Simulation summary

TaIrSi (Pnma) | r²SCAN+rVV10 | unit cell volume: 174.8 Å³ | number of atoms in the cell: 12 | volume per atom: 14.57 Å³
NiSnSb2 (R3m) | PBE | unit cell volume (hexagonal axes, 12 atoms): 354.9 Å³
Ni<sub>3</sub>Al<sub>3</sub>Si<sub>4</sub> (I4mm, #107) | r2SCAN | unit-cell volume: 538.8 Å³ | number of formula units Z: 4 | volume per atom: 13.47 Å³
Zr<sub>2</sub>TiAl<sub>3</sub> (P6<sub>3</sub>/mmc, #194) | r2SCAN | unit cell volume: 220.8 Å³ | number of atoms in the cell: 12 | volume per atom: 18.40 Å³
rhombohedral BiAl(BO₃)₂ (R3̄, No. 148) | r2SCAN | volume of the conventional unit cell (hexagonal axes): 305.7 Å³ | number of formula units Z: 3
Sr<sub>2</sub>ZnSbAs (Cmc2<sub>1</sub>, #36) | PBEsol | conventional cell volume (20 atoms): 580.4 Å³
calcium hydride (CaH<sub>2</sub>) (Fm-3m, #225) | PBE | unit cell volume (12 atoms): 160.0 Å³
CoNiBe<sub>2</sub> (Pmc2<sub>1</sub>, #26) | r2SCAN | cell volume (8 atoms): 72.00 Å³
LaScGe<sub>3</sub> (P6<sub>3</sub>/mmc, #194) | r2SCAN | unit cell volume (Z = 2): 222.9 Å³
Ag<sub>8</sub>CuSn<sub>2</sub> (C2/m, #12) | PET-OMat-S (machine-learned potential) | unit cell volume (Z = 2): 404.7 Å³
In<sub>7</sub>GaTe<sub>4</sub>Se<sub>4</sub> (Pm, #6) | r²SCAN+D3(BJ) | unit-cell volume: 514.6 Å³ | number of formula units Z: 1
Y<sub>6</sub>PtBr<sub>10</sub> (P-1, #2) | r²SCAN+rVV10 | cell volume V: 526.0 Å³ | number of formula units Z: 1 | volume per atom: 30.94 Å³
2H-gallium phosphide | PBEsol | cell volume V: 80.25 Å³ | number of atoms in the cell: 4
NiCu<sub>4</sub>Ag<sub>2</sub>In<sub>2</sub> (C2/m, #12) | r2SCAN | conventional cell volume: 264.7 Å³ | number of formula units Z: 2
Zn<sub>2</sub>TeS (Pmc2<sub>1</sub>, #26) | PET-OMat-S (machine-learned potential) | cell volume V: 196.9 Å³ | number of formula units Z: 2
SnSiO4 (C2221) | PBEsol | unit-cell volume: 392.0 Å³ | number of atoms in the cell: 24
Ca<sub>3</sub>Ga<sub>2</sub>O<sub>6</sub> (R-3m, #166) | r²SCAN+rVV10 | cell volume (hexagonal axes): 1428 Å³ | number of atoms in the cell: 99
Gd<sub>2</sub>FeIn<sub>8</sub> (P4/mmm, #123) | PBE+U | cell volume V (11 atoms): 264.8 Å³
MoW (P4/mmm) | PBE | conventional cell volume: 32.60 Å³ | number of atoms in the cell: 2 | volume per atom: 16.30 Å³
YSc<sub>5</sub>WO<sub>12</sub> (P1, #1) | PBEsol | volume of the conventional unit cell (Z = 1): 219.4 Å³
YUO4 (I41/amd) | HSE06 | unit-cell volume: 300.5 Å³ | number of atoms in the cell: 24
FeCoP (F-43m, #216) | r2SCAN | cell volume (Z = 4): 139.1 Å³
Ru<sub>2</sub>NiPtSi<sub>2</sub> (P4/mmm, #123) | SevenNet-l3i5 (machine-learned potential) | unit cell volume (Z = 1): 78.18 Å³
Cs4Na2Tl2Pb7 (C2) | r2SCAN | volume of the unit cell (30 atoms): 1418 Å³
Tl<sub>2</sub>RbAsF<sub>6</sub> (Fm-3m, #225) | PET-MAD-S 1.6 (machine-learned potential) | unit cell volume (40 atoms): 800.1 Å³
InGa3P2As2 (P-4m2) | r2SCAN | unit cell volume: 182.1 Å³ | number of formula units Z: 1
HgZnTe2 (R3m) | MACE-MPA-0 (machine-learned potential) | cell volume V (hexagonal axes): 399.7 Å³ | number of formula units Z: 3 | volume per atom: 33.31 Å³
GdRh2Zn (Fm-3m) | PBE | volume of the conventional unit cell: 273.6 Å³ | number of formula units Z: 4 | volume per atom: 17.10 Å³
TaNbP<sub>2</sub> (Pmm2, #25) | HSE06 | unit cell volume (8 atoms): 125.0 Å³
ZnCdHgSe<sub>3</sub> (P3m1, #156) | LDA | unit-cell volume (Z = 1): 152.6 Å³ | volume per atom: 25.44 Å³
Li<sub>2</sub>LuYO<sub>4</sub> (Pc, #7) | HSE06 | cell volume V: 171.2 Å³ | number of atoms in the cell: 16
HfNb<sub>5</sub>N<sub>6</sub> (P-6m2, #187) | PBEsol | unit cell volume (Z = 1): 127.0 Å³ | volume per atom: 10.58 Å³